First-principles data

- Ca4GaSn3 (Pmm2, no. 25): DFT (r2SCAN) mean Bader charge (Ca) 1.36 e, mean Bader charge (Ga) -1.25 e, mean Bader charge (Sn) -1.40 e
- Ca2PtP (Amm2, no. 38): DFT (r2SCAN) (remark: metallic, and in good metals electrons carry most of the heat) electronic thermal conductivity by Wiedemann Franz at 300 K 8.3 W/(m K), bulk over shear modulus 2.12, longitudinal sound speed 4.33 km/s, transverse sound speed 2.33 km/s, mean sound speed 2.60 km/s, Debye temperature 273 K, minimum lattice thermal conductivity 0.62 W/(m K)
- Sr2In3Bi3 (Pmmm, no. 47), (001) surface, Sr-terminated, with In beneath: r2SCAN+rVV10 work function 2.63 eV
- Ca2Rh4GaSn3 (P-4m2, no. 115): DFT (r2SCAN) states at the Fermi level per eV per atom of its element (Ca 3d) 0.32, states at the Fermi level per eV per atom of its element (Rh 4d) 0.45, states at the Fermi level per eV per atom of its element (Ga 4s) 0.065, states at the Fermi level per eV per atom of its element (Ga 4p) 0.48, states at the Fermi level per eV per atom of its element (Sn 5s) 0.053, states at the Fermi level per eV per atom of its element (Sn 5p) 0.39
- orthorhombic DyFeO3, for T = 300 K: r2SCAN+U lattice thermal conductivity 5.6 W/(m K), isotopically pure lattice thermal conductivity 5.6 W/(m K), lattice thermal conductivity in 100 nm grains 3.6 W/(m K), lattice thermal diffusivity 1.9 mm²/s, isochoric heat capacity 2.93 MJ/(m³ K), heat capacity weighted anharmonic linewidth percent of frequency 2.4
- Sr2CuO3 (Immm), Ba substituting for Sr, 1 in 10: DFT (r2SCAN) density of states within about 0.4 eV of the Fermi level 0.124 states/eV per atom
- Ta4MoIr5 (P4/mmm, no. 123): DFT (r2SCAN) plasma frequency 7.13 eV, rms Fermi velocity 6.63 ×10⁵ m/s, resistivity times mean free path 6.88 ×10⁻¹⁶ Ω m², lowest plasma frequency 6.18 eV, highest plasma frequency 7.56 eV, resistivity times mean free path along best axis 5.93 ×10⁻¹⁶ Ω m²
- a-SiO2/Ge(100): r2SCAN with HSE06 band edges (remark: the glass was annealed by switching bonds; this method missed its lab check) hole barrier 2.84 eV, photoemission threshold 3.72 eV
- CePN3 (Cmcm, no. 63): DFT (r2SCAN) hole mass (along c) 0.91 m_e, hole mass (along b) 2.1 m_e, hole mass (along a) 7.6 m_e
- Ac2Lu2Te5S (Cm, no. 8), -2.4% equibiaxial strain in (010): DFT (r2SCAN) lowest optical phonon at the zone centre (negative if imaginary) 35.62 cm⁻¹
- SrMgAl4 (P6/mmm, no. 191), (10-10) surface, d_slab = 4.0 Å: DFT-PBEsol work function 4.43 eV
- MgO2 (Pa-3), Mg vacancy, in equilibrium with the phases into which the crystal would decompose: r2SCAN with HSE06 band edges (remark: further charges may be stable) formation energy with Fermi level in mid gap 0.94 eV
- Sc3RhIn3Ge2 (P-62m): DFT (r2SCAN) electrons per atom (filled shells, In 5p) 2.2, band centre from the Fermi level (filled shells, In 5p) -3.91 eV, electrons per atom (filled shells, Ge 4s) 1.3, band centre from the Fermi level (filled shells, Ge 4s) -9.34 eV, electrons per atom (filled shells, Ge 4p) 3.2, band centre from the Fermi level (filled shells, Ge 4p) -3.39 eV
- EuGaGe (P63/mmc), neutral Eu interstitial, 36-atom cell, from the pure elements: MACE-MPA-0 (machine-learned potential) defect formation energy 1.21 eV
- BaZnBi2 (I4/mmm, no. 139), (101) surface, Bi-terminated, with Bi and Zn beneath and, on the other side, Bi-terminated, with Zn beneath: r2SCAN+rVV10 mean surface energy 0.56 J/m², mean tensile surface stress averaged over directions 0.7 N/m
- Zr2Se3Te (P3m1): rVV10 lowest optical phonon at the zone centre (negative if imaginary) 24.48 cm⁻¹
- Zr3Co8Al (P3m1, no. 156): DFT (r2SCAN) plasma frequency 1.30 eV, rms Fermi velocity 1.04 ×10⁵ m/s, resistivity times mean free path 33.7 ×10⁻¹⁶ Ω m², lowest plasma frequency 0.88 eV, highest plasma frequency 1.46 eV, resistivity times mean free path along best axis 27.4 ×10⁻¹⁶ Ω m²
- amorphous Al73Ta27 oxide: r2SCAN+rVV10 (remark: a learned potential made the glass) harmonic heat capacity (500 K) 0.604 J/(g K), harmonic heat capacity (600 K) 0.634 J/(g K)
- Nb(110)/Ta2C(01−11) interface: r2SCAN+rVV10 work of separation 4.21 J/m², work of adhesion (at most twice the metal's surface energy) 4.21 J/m², contact angle 45.7 degrees, spacing 2.16 Å
- TiN (Pm-3m, no. 221): MS2 (remark: doubtful: it includes the strain energy of another functional's geometry) energy of formation -0.77 eV/atom; vs expt.: TiN (Fm-3m): formation enthalpy -337.86 kJ/mol (298 K)
- CsYP2O7 (P2_1/c, no. 14): DFT (r2SCAN) electron Frohlich coupling 3.49, electron polaron binding 168 meV, electron polaron mass 1.1 m_e, hole Frohlich coupling 15.2, mean longitudinal polar phonon 46 meV
- CuGa2O(SeO3)3 (Pmna, no. 53): DFT (r2SCAN) nearest neighbours (Se–O) 1.69 Å, nearest neighbours (Ga–O) 1.84 Å, nearest neighbours (Cu–O) 1.91 Å
- CaCdC4N4S4 (C2, no. 5): DFT (r2SCAN) (remark: doubtful) hole mass (harmonic mean over directions) 4.033 m_e
- Ba2LaNbO6 (C2/m), W on Nb's site: hybrid DFT (HSE06) (remark: further charges may be stable) transition level above valence band (+1/0) 3.75 eV, transition level below conduction band (+1/0) 0.83 eV, transition level above valence band (0/-1) 4.33 eV, transition level below conduction band (0/-1) 0.25 eV
- BaPbRu2O6 (P3m1, no. 156): TPSS (remark: doubtful: it includes the strain energy of another functional's geometry) energy of formation -1.41 eV/atom
- K2NaAgCl4 (Imma, no. 74): r2SCAN+rVV10 electron density of states mass 0.43 m_e, effective density of conduction states at 300 K 7e+18 per cm³, distance to the next conduction band 1.49 eV, hole mass 3.9 m_e, hole density of states mass 6.5 m_e, effective density of valence states at 300 K 4.1e+20 per cm³
- B1 RbF, electrons as charge carriers: HSE06+SOC Seebeck coefficient at 600 K (doping 1e+18 per cm³) -488 μV/K, Seebeck coefficient at 600 K (doping 1e+19 per cm³) -292 μV/K, Seebeck coefficient at 600 K (doping 1e+20 per cm³) -120 μV/K
- ordered BaAs0.5P0.5 (Cm, no. 8), for T = 600 K: r2SCAN+rVV10 lattice thermal conductivity (a) 1.6 W/(m K), lattice thermal conductivity (b) 1.5 W/(m K), lattice thermal conductivity (c) 1.0 W/(m K)
- WGe2 (I4/mmm, no. 139): DFT (r2SCAN) volume 15.1 Å³/atom
- Ti3In3Al2 (P-62m, no. 189), (10-10) surface, d_slab = 6.4 Å: MS0 work function 3.80 eV
- amorphous La2O3, Ru on La's site, mean over sites: hybrid DFT (HSE06) (remark: this method missed its lab check; a learned potential made the glass) vertical level above valence band (charge +1 to 0) 3.74 eV, vertical level below conduction band (charge +1 to 0) 1.04 eV, vertical level above valence band (charge 0 to +1) 0.57 eV, vertical level below conduction band (charge 0 to +1) 4.21 eV, vertical level above valence band (charge 0 to -1) 3.98 eV, vertical level below conduction band (charge 0 to -1) 0.81 eV
- CsRb2Te2 (Cmcm, no. 63): r2SCAN+rVV10 interband ε2 (0.5 eV) 0.00, interband ε2 (0.75 eV) 0.00, interband ε2 (1 eV) 0.00, interband ε2 (1.25 eV) 0.00, interband ε2 (1.5 eV) 0.00, interband ε2 (2 eV) 0.14